Computed values

PBEsol+DMFT at 600 K run on olivine MnPO4 finished: magnetic-ion share of the DOS at whichever edge of that gap has the smaller share = 68 %